Formula, Symmetry, Functional, Long-wavelength index of refraction from dynamical mean-field theory
SrNi2(AsO4)2, R-3, "r²SCAN+DMFT at 600 K with no U on the anions, paramagnetic, at long wavelengths", 1.894